[rev-vdW-DF2] ZrSSe (space group P3m1), sheet, 2 layers: cleaving energy = 0.33 J/m²
[MACE-MPA-0+D3(BJ) (machine-learned potential)] Sn2SSe3 (space group Pm), sheet, 1 layer: cleaving energy = 0.37 J/m²